Simulation summary

Within band alignment in G0W0 (on r2SCAN's bands), a (10-10)-oriented trigonal MgZn4Te5 surface (space group #156) is found to have a surface G0W0 ionization potential of 6.34 eV and a surface G0W0 electron affinity of 3.70 eV.